When AuBiSn (I4mm) is calculated with r²SCAN+rVV10, the volume of the conventional unit cell is 149.1 Å³ and the number of atoms in the cell is 6.
We ran PBE+U on SrMn3Sn4O12 (Im-3) and found that its volume of the conventional unit cell (40 atoms) is 501.2 Å³.
When Ca5Cu2Sn5 (Immm) is calculated with r²SCAN, the volume of the conventional unit cell (Z = 2) is 613.2 Å³.
When BaMg3Rh2 (P6/mmm) is calculated with r²SCAN+SOC, the volume of the conventional unit cell is 132.4 Å³ and the number of atoms in the cell is 6.
We ran r²SCAN on TiCu2P2 (P63/mmc) and found that its volume of the conventional unit cell is 143.4 Å³, its number of atoms in the cell is 10 and its volume per atom is 14.34 Å³.
When Co3Fe2Mn2 (I4/mmm) is calculated with MEAM (force field), the volume of the conventional unit cell (14 atoms) is 162.9 Å³.
When Ge3SiSn4 (P-43m) is calculated with r²SCAN, the volume of the conventional unit cell (8 atoms) is 227.0 Å³ and the volume per atom is 28.38 Å³.
We ran r²SCAN+U on CrO3Si (Fmmm) and found that its volume of the conventional unit cell is 509.6 Å³ and its number of atoms in the cell is 40.
We ran rev-vdW-DF2 on SSb3Se2 (P1) and found that its volume of the conventional unit cell is 337.7 Å³, its number of formula units Z is 2 and its volume per atom is 28.14 Å³.
When Ga3InP4 (P3m1) is calculated with PBEsol, the volume of the conventional unit cell (8 atoms) is 171.0 Å³.
When IrU (Cmcm) is calculated with r²SCAN, the volume of the conventional unit cell is 169.6 Å³ and the number of atoms in the cell is 8.
We ran PBEsol on AgAlSe4Sn (I-4) and found that its volume of the conventional unit cell is 367.1 Å³, its number of atoms in the cell is 14 and its volume per atom is 26.22 Å³.